{"formula": "Ba2 I2 O1", "sg": "Ibam", "case": "(010) surface", "xc": "HSE06, as a correction to r²SCAN", "remark": "about 0.5 eV more on a face of like energy", "depth of the HSE06 conduction band minimum below the vacuum level [eV]": 2.08, "HSE06 E_vac − E_VBM at the most stable surface [eV]": 6.29}